r2SCAN run on Na2HgO2 (space group I4/mmm), -4.5% biaxial strain in the (001) plane, other dimensions held finished: conduction-band effective mass = 0.57 m₀
GLLB-SC run on wurtzite SiGe (space group P63mc), -0.8% biaxial strain in the (0001) plane (remark: doubtful) finished: conduction-band effective mass = 0.27 m₀
PBE run on hexagonal KO (potassium peroxide) (space group P6₃/mmc, #194) finished: conduction-band effective mass = 0.98 m₀
HSE06 with spin-orbit coupling where it matters run on orthorhombic InI (indium(I) iodide) (space group Cmcm, #63) finished: conduction-band effective mass = 0.24 m₀
GLLB-SC run on cubic ZnTe (zinc telluride) (space group F4̄3m, #216) finished: conduction-band effective mass = 0.10 m₀ [expt.: electron mass 0.12 m_e (cubic (Td), single crystal)]
PBEsol run on trigonal GaBNP (space group P3m1, #156), (0001) in-plane biaxial strain of -3% finished: conduction-band effective mass = 0.24 m₀
r2SCAN run on tetragonal Ga₂AlP₂Sb (space group I4̄m2, #119) finished: conduction-band effective mass = 0.14 m₀
optB86b-vdW run on trigonal BeCdSSe (space group P3m1, #156), (0001) in-plane biaxial strain of -2.25% finished: conduction-band effective mass = 0.13 m₀
PBEsol run on wurtzite magnesium telluride finished: conduction-band effective mass = 0.17 m₀
r2SCAN run on LuYIn2O6 (space group P3m1), at 9 GPa finished: conduction-band effective mass = 0.33 m₀
TASK run on tetragonal Sr₂ZnN₂ (space group I4/mmm, #139), (001) in-plane biaxial strain of +0.75% finished: conduction-band effective mass = 0.60 m₀
r²SCAN+rVV10 run on cubic Cs₂AgPBr₆ (space group Fm3̄m, #225) finished: conduction-band effective mass = 0.26 m₀